Simulation summary

| Compound | Symmetry | Case | Functional | E_f (unrelaxed) [eV] | Change in net magnetic moment [μB] |
|---|---|---|---|---|---|
| YNiAl4Ge2 | R-3m | neutral Al vacancy, 6c site (0, 0, 0.42), under Al-rich conditions | DFT (r2SCAN) | 2.80 | 0.0 |